Computed values

formula	space group	theory	remark	result
Ag2CdPbSSe3	Amm2, No. 38	DFT (PBEsol)	-	conventional cell volume (Z = 4) 866.7 Å³
Rh3Al5	Cmmm, No. 65	DFT (r2SCAN)	-	unit cell volume 221.9 Å³; number of atoms in the cell 16
InGa3AlSb5	R3m, No. 160	r²SCAN+D3(BJ)	-	volume of the unit cell (hexagonal axes, 30 atoms) 892.4 Å³; volume per atom 29.75 Å³
CuSe2	Pnnm	DFT (PBE)	-	volume of the conventional unit cell (Z = 2) 120.2 Å³
Ru2PtNi	Pmmm, No. 47	SG4	-	conventional cell volume (4 atoms) 52.34 Å³
ζ′-Au5Sn	-	r²SCAN+D3(BJ)-ATM+SOC	-	volume of the unit cell (hexagonal axes, Z = 3) 324.6 Å³
zinc-blende InP	F-43m	DFT (PBE)	-	volume of the unit cell (8 atoms) 211.1 Å³
OsIr4PtBe4	P4/mmm, No. 123	DFT (r2SCAN)	-	cell volume 115.3 Å³; number of atoms in the cell 10
NiClF	P3m1	r²SCAN+U+rVV10	-	volume of the conventional unit cell 45.90 Å³; number of formula units Z 1
NaPbI3	Pm-3m, No. 221	MS2	-	unit-cell volume 246.3 Å³; number of atoms in the cell 5
hafnium(IV) telluride	P63mc, No. 186	DFT (r2SCAN)	-	cell volume (6 atoms) 197.5 Å³; volume per atom 32.91 Å³
LiCa2InCl6	R3, No. 146	r²SCAN+rVV10	-	conventional cell volume (hexagonal axes) 794.7 Å³; number of atoms in the cell 30
BaSrZrNbO6	F-43m, No. 216	SevenNet-0 (machine-learned potential)	-	unit cell volume 581.3 Å³; number of formula units Z 4
SnSiO4	Pnc2, No. 30	AM05	-	cell volume (12 atoms) 117.7 Å³; volume per atom 9.810 Å³
Li4In7AlGe4Sb4	R3m, No. 160	r²SCAN+rVV10	-	unit-cell volume (hexagonal axes) 1545 Å³; number of formula units Z 3
VCo4Ni3Si4	Pm, No. 6	DFT (PBE)	-	volume of the unit cell (Z = 1) 133.3 Å³
BaPuF6	R-3m	r²SCAN+U	-	unit cell volume (hexagonal axes) 645.1 Å³; number of formula units Z 3
TiTaAlC	P-6m2, No. 187	DFT (r2SCAN)	-	unit cell volume (8 atoms) 112.0 Å³
NaSrInF6	P312	PET-MAD-S 1.6 (machine-learned potential)	-	unit cell volume (9 atoms) 143.3 Å³
Sb2Sr2CaCu2O8	I4/mmm, No. 139	DFT-LDA	-	conventional cell volume (Z = 2) 398.8 Å³
RuRh	P4/mmm, No. 123	SCAN	-	unit cell volume 26.60 Å³; number of formula units Z 1
BiSc2N3	Immm, No. 71	PET-MAD-S 1.6+D3(BJ) (machine-learned potential)	-	unit cell volume 155.0 Å³; number of formula units Z 2
TiNb	P4/nmm	DFT (PBEsol)	-	unit cell volume (Z = 2) 67.87 Å³; volume per atom 16.97 Å³
Hg3As2	Pn-3m	DFT (PBEsol)	-	unit cell volume 266.4 Å³; number of formula units Z 2
Al2TeS2	I41md	DFT (r2SCAN)	-	unit cell volume 515.4 Å³; number of formula units Z 4
TaSb3O8	Pc, No. 7	r²SCAN+rVV10	-	unit cell volume 315.1 Å³; number of atoms in the cell 24
NaCl-type sodium bromide	-	DFT (PBE)	-	volume of the conventional unit cell (8 atoms) 220.6 Å³
C15 SrIr2	-	DFT (PBEsol)	doubtful	cell volume (24 atoms) 447.3 Å³
PdIrGe	P63/mmc, No. 194	DFT (PBEsol)	-	unit cell volume (6 atoms) 85.98 Å³
LiO2I	Cmcm, No. 63	rev-vdW-DF2	-	unit cell volume (16 atoms) 254.9 Å³
GeC3Cl	P-3m1, No. 164	DFT (r2SCAN)	-	unit cell volume (Z = 2) 184.0 Å³
strontium sulphate	P212121, No. 19	hybrid DFT (HSE06)	-	conventional cell volume 345.8 Å³; number of atoms in the cell 24